Computed values

VF3 in C2/c
functional: r2SCAN+U
theoretical change in the smallest direct energy gap per unit volumetric strain: 1.96 eV
logarithmic derivative of the magnetic moment with respect to volume: 0.02
bulk modulus B: 23.9 GPa

C5H6ClNO5 in P-1
functional: r2SCAN+rVV10
Bader partial charge averaged over C sites: 0.34 e
Bader partial charge averaged over H sites: 0.29 e
Bader partial charge averaged over O sites: -1.08 e
Bader partial charge averaged over N sites: -1.34 e
Bader partial charge averaged over Cl sites: 3.32 e

B2 ScAl
functional: PBEsol
Voigt-Reuss-Hill Poisson ratio ν_VRH: 0.266

BaMoFeP₂ in I4̄m2, tetragonal
functional: r²SCAN
Ba-site Vzz: -11.2 ×10²¹ V/m²
asymmetry parameter of the electric field gradient at Ba: 0.00
magnitude of CQ(Ba): 64.0 MHz
highest NQR transition frequency for Ba: 32.0 MHz
Mo-site Vzz: 0.64 ×10²¹ V/m²
asymmetry parameter of the electric field gradient at Mo: 0.00

SrGe₂P₂ in R3̄m, rhombohedral
functional: r2SCAN+rVV10
elastic stiffness constant C11: 135 GPa
elastic stiffness constant C12: 28.9 GPa
elastic stiffness constant C13: 29.0 GPa
elastic stiffness constant C33: 85.1 GPa
elastic stiffness constant C44: 58.3 GPa
elastic stiffness constant C14: -23.8 GPa

Hf₄CN₃ in R3̄m, rhombohedral
functional: r²SCAN
phonon free energy Fph(50 K): 61 meV atom⁻¹
phonon free energy Fph(100 K): 59 meV atom⁻¹
phonon free energy Fph(200 K): 48 meV atom⁻¹
phonon free energy Fph(298 K): 29 meV atom⁻¹
phonon free energy Fph(600 K): -66 meV atom⁻¹
phonon free energy Fph(1000 K): -248 meV atom⁻¹

Hf₆Hg₄C₅ in P3̄m1, trigonal
functional: r²SCAN
cell volume per atom: 16.5 Å^3/atom

Tl2BiAuBr6 in P1
functional: r2SCAN+rVV10
n-type DOS effective mass: 1.1 m_e
effective DOS Nc (T = 300 K): 2.7e+19 cm^-3
gap to the next-higher conduction band: 0.62 eV
effective hole mass: 1.5 m_e
hole density-of-states effective mass: 3.1 m_e
Nv at 300 K: 1.3e+20 cm^-3

Fe₃Al₂Si₄(001) on top of LuVO₄(100)
functional: r2SCAN+rVV10
remark: this method failed a lab check: work of separation
W_sep: 1.70 J m-2

M-niobium(V) oxide, hole transport
functional: HSE06+SOC
remark: The holes are so heavy that they may hop rather than move in bands, which the calculation assumes
maximum power factor per unit relaxation time (PF/τ) at 300 K: 6.0 ×10¹⁰ W/(m K² s)
maximum power factor per unit relaxation time (PF/τ) at 600 K: 11 ×10¹⁰ W/(m K² s)
maximum power factor per unit relaxation time (PF/τ) at 900 K: 14 ×10¹⁰ W/(m K² s)

ordered Mg₀.₅Zn₂.₅Ti₂ in P4/mmm, tetragonal
functional: r²SCAN
CIE 1976 lightness: 77
a*: 2
b* value: -4
CIELAB chroma: 4

Y₃Ni₂Ge₃ in Cmcm, orthorhombic
functional: r²SCAN
unscreened plasma frequency: 2.7 eV
RMS Fermi speed: 0.42 ×10⁶ m/s
logarithmic average phonon frequency ω_log: 16 meV
Allen–Dynes root-mean-square phonon frequency ω2: 17 meV
EPC constant λ × second moment of the phonon energy ⟨ω²⟩: 84 meV²
phonon energy at 50% of the integrated e-ph coupling strength λ: 15 meV

FeNiSi in P6₃/mmc, hexagonal
functional: r²SCAN
elastic stiffness constant C11: 309 GPa
elastic stiffness constant C12: 204 GPa
elastic stiffness constant C13: 93.3 GPa
elastic stiffness constant C33: 354 GPa
elastic stiffness constant C44: 44.2 GPa

Ru (ruthenium), +1.5% uniaxial deformation along [0001]
functional: MACE-MPA-0 (machine-learned potential)
lowest zone-centre optic mode frequency (negative when imaginary): 172.6 cm^-1

BaBi₂ in C2/m, monoclinic
functional: r2SCAN+rVV10
interband contribution to ε2 at 0.5 eV: 36
interband contribution to ε2 at 0.75 eV: 27
interband contribution to ε2 at 1 eV: 24
interband contribution to ε2 at 1.25 eV: 17
interband contribution to ε2 at 1.5 eV: 14
interband contribution to ε2 at 2 eV: 14

RhPd₂Pt in P6₃/mmc, hexagonal
functional: r²SCAN
logarithmic derivative of the magnetic moment with respect to volume: 3.83
bulk modulus B: 209 GPa

TeS₂ (tellurium disulfide) in C2, monoclinic
functional: r2SCAN+rVV10
G: 10.8 GPa
modulus of elasticity: 27.1 GPa
lateral contraction ratio ν: 0.26
ρ: 3.94 g/cm3
bulk modulus B: 13.9 GPa
universal anisotropy: 6.2

La₃YCr₄O₁₆ in P1, triclinic
functional: r2SCAN+U
bulk modulus B0: 118 GPa

Pd₅Pt₄Si₄ in I4/m, tetragonal
functional: r²SCAN
elastic stiffness constant C11: 236 GPa
elastic stiffness constant C12: 149 GPa
elastic stiffness constant C13: 186 GPa
elastic stiffness constant C33: 286 GPa
elastic stiffness constant C44: 75.0 GPa
elastic stiffness constant C66: 43.4 GPa

CsRbMgPb in P2₁/m, monoclinic
functional: r2SCAN shifted to the HSE06 gap
refractive index n at 52° from [100] (λ = 589 nm): 2.48
refractive index along the b axis at 589 nm: 2.90
refractive index at 589 nm at 36° to the c axis: 2.28

NiO(100) on top of SrBi₂O₄(100)
functional: r2SCAN+rVV10
W_sep: 0.60 J m-2
shortest distance across the interface: 2.28 Å
interfacial dipole: 0.90 eV

BaYTl₂ in P4/mmm, tetragonal
functional: r²SCAN
Ba 5p electron count per atom (filled states): 5.9
band center ε_5p − EF of occupied Ba states: -14.46 eV
Y 4d electron count per atom (filled states): 1.9
band center ε_4d − EF of occupied Y states: -2.14 eV
Tl 6s electron count per atom (filled states): 1.5
band center ε_6s − EF of occupied Tl states: -6.65 eV

Ga2PoSe2 in I41md
functional: r2SCAN+rVV10 shifted to the HSE06 gap
n(0): 2.74
optical dielectric constant: 7.50
RI at 589 nm: 3.09
Δn (long-wavelength limit): 0.002
optical birefringence at 589 nm: 0.080
photon energy at which the direct absorption coefficient reaches 1 μm⁻¹: 2.30 eV

CaFeP₄O₁₂ in C2/c, monoclinic
functional: r2SCAN+U
convex hull distance ΔE_hull: 0.0 meV atom⁻¹
ρ: 2.92 g/cm3